r2SCAN + SOC run on PTa (I41md), mobile electrons (remark: The undoped crystal's own electrons and holes change the coefficient by 10 μV/K or more up to 10²⁰ per cm³ at 300 K, up to 10²⁰ at 600 K and up to 10²¹ at 900 K, and the second set's often at heavier doping and lower temperature too. Those values hang on the overlap, and on giving electrons and holes the same relaxation time. r2SCAN can close a real gap. HSE06 gives these bands no gap) finished: Seebeck coefficient S at T = 900 K and doping concentration 1e+18 cm⁻³ = -22 μV/K, Seebeck coefficient S at T = 900 K and doping concentration 1e+19 cm⁻³ = -25 μV/K, Seebeck coefficient S at T = 900 K and doping concentration 1e+20 cm⁻³ = -47 μV/K, Seebeck coefficient S at T = 900 K and doping concentration 1e+21 cm⁻³ = -111 μV/K
r²SCAN run on LaNi2PN (Cmcm) finished: reflectivity for light of wavelength 450 nm = 38 %, reflectivity for light of wavelength 550 nm = 40 %, reflectivity for light of wavelength 633 nm = 45 %, reflectivity for light of wavelength 650 nm = 45 %
r2SCAN with HSE06 band edges run on Nb2O14S3 (Pna21), Mo_Nb center, at (0.06, 0.12, 0), Wyckoff 4a (remark: Its formation energy is below zero at every Fermi level, so either the crystal takes up this defect in bulk, or a competing phase that would limit it isn't listed) finished: (0/+) CTL above the VBM = 2.23 eV, (0/+) CTL below the CBM = 2.51 eV, (-/0) CTL above the VBM = 4.43 eV, (-/0) CTL below the CBM = 0.32 eV
HSE06, corrected for spin-orbit coupling run on Ga3O14Si2Sr3Ta (P321) finished: enthalpy of formation = -2.78 eV per atom
EAM (force field) run on TiCuAl (P-6m2), (11-20) surface, 10.5 Å film finished: γ_surf = 1.24 J/m2
r²SCAN run on monoclinic Cu2GeS3 (Cc), (010) surface, ending in half a plane of Cu2S2 over CuGeS2 finished: direction-averaged surface stress (tensile positive) = -0.3 N/m
r2SCAN shifted to the HSE06 gap run on CaO8TeZr2 (Cmmm) finished: E_onset (direct absorption, α = 1/μm) = 4.79 eV, calculated excess of the optical onset over the energy gap = 0.85 eV, E_onset (direct absorption, α = 10/μm) = 5.61 eV, linear absorption coefficient (direct transitions, 589 nm) = 0.00 per μm, photovoltaic efficiency limit of a 0.5 μm film from direct optical transitions = 0.0 %
r²SCAN run on AlAu5Li (P4/mmm) finished: density = 13.96 g/cm3, mean nearest-neighbour (NN) spacing = 2.665 Å, a = 4.153 Å, unit cell dimension c = 7.023 Å, Li-site bond length averaged over the 12 nearest neighbours = 2.887 Å